DFT results

Formula  Space group  System  Functional  Free path beyond which half of the heat is carried at 300 K by the Boltzmann equation in a learned potential [nm]
Tl₂Cu₂Sn₃Se₈  C2/m  temperature: 300  Boltzmann equation in PET-MAD, on a structure that the potential relaxed and DFT didn't  3.9
K4CaZnO4  I222  temperature: 300  Boltzmann equation in PET-MAD (on a structure that the potential relaxed and DFT didn't)  2.1
TiGeO₄  Pmn2₁  temperature: 300  Boltzmann equation in PET-MAD (on a structure that the potential relaxed and DFT didn't)  10.0
Na₂TlYO₄  P2/m  temperature: 300  Boltzmann equation in PET-MAD (on a structure that the potential relaxed and DFT didn't)  14.5
SrTa₂S₄  Pmm2  temperature: 300  Boltzmann equation in PET-MAD (on a structure that the potential relaxed and DFT didn't)  39.0